Computed values

CaSi(BO3)2 (R-3), Ca vacancy
functional: HSE06
(0/2-) thermodynamic transition level above the valence band edge: 1.68 eV
(0/2-) thermodynamic transition level below the conduction band edge: 6.17 eV

SrCuScS3 (Cmcm, No. 63), copper vacancy (V_Cu)
functional: HSE06
(0/-) thermodynamic transition level above the valence band edge: 0.03 eV
(0/-) thermodynamic transition level below the conduction band edge: 1.86 eV

amorphous Hf2Si2O5N2, Ni on Si's site, mean over sites
functional: r2SCAN
remark: the same calculation in HSE06 failed its lab check in oxides; a learned potential made the glass
(+/0) thermodynamic transition level above the valence band edge: 0.51 eV
(0/-) thermodynamic transition level above the valence band edge: 0.62 eV
(-/2-) thermodynamic transition level above the valence band edge: 1.40 eV
(2-/3-) thermodynamic transition level above the valence band edge: 3.02 eV
(+/-) thermodynamic transition level above the valence band edge: 0.57 eV

C6H5Cu2N5 (P2_1/c, No. 14), nitrogen vacancy (V_N), site 4e at 0.36 0.67 0.88
functional: r2SCAN+rVV10 with HSE06 band edges
remark: further charges may be stable
(0/-) thermodynamic transition level above the valence band edge: 2.17 eV
(0/-) thermodynamic transition level below the conduction band edge: 0.83 eV

BaSrTi2O6 (I4mm, No. 107), titanium vacancy (V_Ti)
functional: HSE06
remark: By its imaginary polar vibration the perfect crystal would distort at 0 K, and these numbers are for the undistorted form
(2+/+) thermodynamic transition level above the valence band edge: 0.61 eV
(2+/+) thermodynamic transition level below the conduction band edge: 2.77 eV
(+/0) thermodynamic transition level above the valence band edge: 0.95 eV
(+/0) thermodynamic transition level below the conduction band edge: 2.44 eV
(0/4-) thermodynamic transition level above the valence band edge: 1.12 eV
(0/4-) thermodynamic transition level below the conduction band edge: 2.27 eV

Ag2SiO3 (P212121), Sr on Ag's site, site 4a at 0.1 0.13 0.62
functional: r2SCAN with HSE06 band edges
remark: further charges may be stable
(+/0) thermodynamic transition level above the valence band edge: 1.93 eV
(+/0) thermodynamic transition level below the conduction band edge: 0.09 eV

monoclinic HfO2 (P21/c), W on Hf's site next to interstitial O
functional: HSE06
remark: W_Hf–O_i(-2) is lower with its parts further apart
(-/2-) thermodynamic transition level above the valence band edge: 4.42 eV
(-/2-) thermodynamic transition level below the conduction band edge: 1.27 eV

Bi2AsS2 (C2/m, No. 12), nitrogen dopant on a sulfur site (N_S), site 4i at 0.47 0 0.76
functional: r2SCAN+rVV10 with HSE06 band edges
(0/-) thermodynamic transition level above the valence band edge: 0.00 eV
(0/-) thermodynamic transition level below the conduction band edge: 0.67 eV